Calculations on SnInTe2 (space group R-3m, rhombohedral) with r²SCAN+rVV10 yield a modulus of rigidity (G) of 16.9 GPa, an elastic modulus of 45.3 GPa, a Poisson's ratio of 0.34, a crystallographic density Dx of 6.62 g/cm3, an incompressibility K of 47.5 GPa and an A^U of 1.4.
Calculations on IrSe2F (space group R3m) (at 300 K) with r²SCAN+rVV10 yield a phonon thermal conductivity of 9.7 W m⁻¹ K⁻¹, a lattice thermal conductivity κ_pure of isotopically pure material of 9.8 W m⁻¹ K⁻¹, a lattice thermal conductivity κL for 100 nm grains of 5.4 W m⁻¹ K⁻¹, a lattice contribution to the thermal diffusivity of 5.2 mm²/s, an isochoric heat capacity Cv of 1.85 MJ/(m³ K) and a heat-capacity-weighted anharmonic linewidth-to-frequency ratio in percent of 1.7.
Calculations on ordered CdTe0.5Se0.5 (space group P-4m2, tetragonal) with r²SCAN+rVV10 yield a mean linear expansion coefficient α at 1000 K of 4.3 ppm/°C and a mean linear expansion coefficient α at 1300 K of 4.3 ppm/°C.
With r2SCAN, we obtain for Al8Cu4Np (space group I4/mmm, tetragonal) an elastic stiffness C11 of 222 GPa, an elastic stiffness C12 of 67.1 GPa, an elastic stiffness C13 of 59.7 GPa, an elastic stiffness C33 of 216 GPa, an elastic stiffness C44 of 74.7 GPa and an elastic stiffness C66 of 84.8 GPa.
With r2SCAN, we obtain for a Ru7Ba2O18(0 1 0) slab (space group P-1, triclinic) (outermost layer RuO2, subsurface O and, on the other side, outermost layer O, subsurface RuO and O) an average surface energy of 1.06 J m-2 and a half the trace of the mean surface stress tensor (tensile positive) of 0.2 N/m.
With r2SCAN, we obtain for In4CuIrSc2 (space group Amm2, orthorhombic) a real part ε1 of the complex permittivity for 633 nm light of -0.79 and an Im(ε) at 633 nm of 18.
Calculations on MgSnF6 (space group R-3) with PBEsol yield a lowest zone-center optical phonon frequency (negative if imaginary) of 87.66 1/cm.
With r2SCAN, we obtain for Cu3Ho3Sb4 (space group I-43d, cubic) a modulus of rigidity (G) of 56 GPa and an elastic modulus of 138 GPa.